KLuCoO3 [Cmcm]; r2SCAN+U shifted to the HSE06 gap; refractive index n along [100] at λ = 589 nm: 1.90; refractive index for 589 nm light polarised parallel to the b-axis: 1.78; refractive index n in the crystallographic c direction at λ = 589 nm: 1.93
monoclinic C<sub>11</sub>H<sub>13</sub>N<sub>5</sub>O<sub>4</sub> [P2<sub>1</sub>, monoclinic]; r2SCAN+rVV10 shifted to the HSE06 gap; refractive index for 589 nm light polarised parallel to the b-axis: 1.67; n(589 nm) at 21° from the a axis: 1.68; n(589 nm) at 24° from c: 1.89
tetragonal potassium calcium tin sulfide K<sub>2</sub>CaSnS<sub>4</sub> [I-42m, tetragonal]; r2SCAN+rVV10 shifted to the HSE06 gap; n(E ⊥ c) at 589 nm: 2.18; refractive index n in the crystallographic c direction at λ = 589 nm: 2.27
orthorhombic tungsten molybdenum oxide W<sub>11</sub>MoO<sub>36</sub> [Pmmm, orthorhombic]; r2SCAN shifted to the HSE06 gap; refractive index n along [100] at λ = 589 nm: 2.88; refractive index for 589 nm light polarised parallel to the b-axis: 2.67; refractive index n in the crystallographic c direction at λ = 589 nm: 2.71